According to r2SCAN+U, RaCe2Mn2O7 in I4/mmm, #139 has a Ce 5d electron count per atom (filled states) of 1.3, a centroid of the occupied Ce 5d PDOS (EF = 0) of -4.45 eV, a Ce 4f electron count per atom (filled states) of 1.1, a centroid of the occupied Ce 4f PDOS (EF = 0) of -0.73 eV, a Mn 3d electron count per atom (filled states) of 5.0 and a centroid of the occupied Mn 3d PDOS (EF = 0) of -4.33 eV.
At the r²SCAN level, LaSc3Ge2 in P4/nmm, #129 shows an E_f of -0.78 eV atom⁻¹.
At the r²SCAN level, YMg2Au2Zn2 in R-3m, #166 shows an Y 4d electron count per atom (filled states) of 2.5, a centroid of the occupied Y 4d PDOS (EF = 0) of -2.33 eV, an Au 5d electron count per atom (filled states) of 9.7, a centroid of the occupied Au 5d PDOS (EF = 0) of -5.17 eV, a Zn 3d electron count per atom (filled states) of 10 and a centroid of the occupied Zn 3d PDOS (EF = 0) of -7.48 eV.
At the r²SCAN level, SrRhIrGa2 in I-4m2, #119 shows a Vzz(Ga) of -3.26 ×10²¹ V/m², a Ga-site field-gradient asymmetry parameter of 0.87, an absolute value of eQV_zz/h at the gallium nucleus of 13.5 MHz and a highest NQR transition frequency for Ga of 7.56 MHz.
At the r2SCAN+rVV10 level, Pm-3m BaNbO3(110) on R-3m CaGa2As2(11-20) shows a smallest cross-interface atomic separation of 1.99 Å and an interfacial dipole energy of -0.535 eV.
At the HSE level, BiAs3Se6 in P21/m shows a shortest Bi–X distance (X in the first shell) of 2.749 Å and a distance from bismuth to the furthest atom in its first coordination sphere of 3.829 Å.
At the r²SCAN level, La2Ir3Pd2B4 in Fmmm shows a product of resistivity and electron mean free path along the least favourable axis of 31.1 ×10⁻¹⁶ Ω m².
At the r2SCAN+rVV10 level, Li3Sn3S8 in R-3m shows an E_f of -0.77 eV atom⁻¹.
At the r²SCAN level, Mg3Mn2N4 in C2/m shows a magnetic moment per atom of 0.00 Bohr magnetons per atom.
At the r²SCAN level, BeZnSn2As4 in I-42m, #121 (temperature: 600 K) shows a frequency at which the normalised accumulated lattice thermal conductivity reaches 50% of 46 cm^-1 and a frequency at which the normalised accumulated lattice thermal conductivity reaches 90% of 93 cm^-1.
According to r2SCAN + spin-orbit coupling, ErAlGe in Cmcm, #63 (remark: The undoped crystal's own electrons and holes change the coefficient by 10 μV/K or more up to 10²¹ per cm³ at 300 K, up to 10²¹ at 600 K and up to 10²¹ at 900 K, and the second set's often at heavier doping and lower temperature too. Those values hang on the overlap, and on giving electrons and holes the same relaxation time. r2SCAN can close a real gap) has an electrical conductivity per relaxation time σ/τ of the undoped material at 300 K of 360 ×10¹⁸ per Ω m s, an electrical conductivity per relaxation time σ/τ of the undoped material at 600 K of 360 ×10¹⁸ per Ω m s and an electrical conductivity per relaxation time σ/τ of the undoped material at 900 K of 360 ×10¹⁸ per Ω m s.
At the HSE level, C16H16N2 in P21/c, #14 shows a computed electronic band gap of 3.16 eV.
At the r2SCAN with HSE06 band edges level, Ca5Si3 in contact with AlGaAs2(001) (remark: this method failed its lab check) shows a Schottky barrier to the conduction band of 0.73 eV and a Schottky barrier to the valence band of 1.00 eV.
At the r²SCAN level, Rb3Gd(BO3)2 in P-3m1, #164 shows a magnetic moment at the Gd site of 6.87 μ_B.
At the r²SCAN level, V2CrMo3Mn6 in I4mm, #107 (at 6 GPa) shows an a of 4.032 Å, a unit cell dimension c of 17.76 Å, a calculated density of 8.872 g cm⁻³, an average nearest-neighbor distance of 2.454 Å, a shortest Mn–X distance (X in the first shell) of 2.415 Å and a distance from manganese to the furthest atom in its first coordination sphere of 2.851 Å.
According to r2SCAN+rVV10, CuHg2AlTe4 in Pmn21, #31 has an rms displacement of Cu along the a axis at 298 K of 0.151 Å, a square root of the b-axis mean-square displacement of Cu at 298 K of 0.143 Å, a 298 K rms displacement ⟨u_c²⟩^(1/2) of copper atoms of 0.141 Å, an rms displacement of Hg along the a axis at 298 K of 0.172 Å, a square root of the b-axis mean-square displacement of Hg at 298 K of 0.172 Å and a 298 K rms displacement ⟨u_c²⟩^(1/2) of mercury atoms of 0.166 Å.
According to r²SCAN, Sn3C3Si2 in P3m1, #156 has a lowest zone-center optical phonon frequency (negative if imaginary) of 51.49 cm^-1.
At the the RPA on formation and cohesion (on r2SCAN's orbitals) level, Y2PdAs2 in P63/mmc, #194 (remark: from grey As) shows a ΔEf^RPA of -1.46 eV atom⁻¹.
At the r²SCAN level, Mg5NiAg6 in Immm, #71 shows a Drude plasma frequency of 6.29 eV, a square root of the mean-square Fermi velocity of 8.19 ×10⁵ m/s, a ρλ of 10.9 ×10⁻¹⁶ Ω m², a min. plasma freq. of 5.94 eV, a largest principal value of ωp of 6.71 eV and a ρλ product along the best axis of 9.74 ×10⁻¹⁶ Ω m².
According to r²SCAN, M-type LuTaO4 (ε_biax = -0.8% in the (001) plane) (remark: without LO-TO splitting) has a highest-frequency Γ mode without LO–TO splitting of 831 cm^-1.
At the r2SCAN+rVV10 with HSE06 band edges level, the monoclinic As2Te3(201)/cubic ZnSe(110) interface shows a VBO (film relative to the substrate) of 0.85 eV and a CBO (film relative to the substrate) of -0.83 eV.
At the r2SCAN+U level, InAlVF6 in P312, #149 shows a computed Eg (direct) of 2.31 eV.
At the r2SCAN+U level, SrCa3Mn2O8 in P4mm, #99 shows an electron effective mass in the ab plane of 0.29 m0.
According to r2SCAN+rVV10, melt-quenched amorphous (HfO2)0.614(Nb2O5)0.136(ZrO2)0.25 (remark: a learned potential made the glass) has a harmonic lattice specific heat CV at 500 K of 0.401 J g⁻¹ K⁻¹ and a harmonic lattice specific heat CV at 600 K of 0.415 J g⁻¹ K⁻¹.